First-principles data

tetragonal MgAl₂SiN₄ [I4̄2m] by r2SCAN meta-GGA => average QTAIM charge of Mg 1.69 e, average QTAIM charge of Al 2.48 e, average QTAIM charge of Si 3.15 e, average QTAIM charge of N -2.45 e